{"formula": "Na₄B₂O₅", "sg": "C2/c, #15", "xc": "r2SCAN meta-GGA", "C_V,m at 50 K [J/(mol K)]": 30, "C_V,m at 100 K [J/(mol K)]": 94, "C_V,m at 200 K [J/(mol K)]": 160, "C_V,m at 298 K [J/(mol K)]": 192, "C_V,m at 600 K [J/(mol K)]": 240, "C_V,m at 1000 K [J/(mol K)]": 260}